Simulation summary

Calculations on nitrogen dioxide (NO2) [P-1, no. 2] with rVV10 yield a computed smallest direct gap of 2.269 eV.